First-principles data

r²SCAN+rVV10 run on CuBiCsCl5 in C2/c finished: mean Bader charge (Cs) = 0.88 e, mean Bader charge (Bi) = 1.72 e, mean Bader charge (Cu) = 0.70 e, mean Bader charge (Cl) = -0.66 e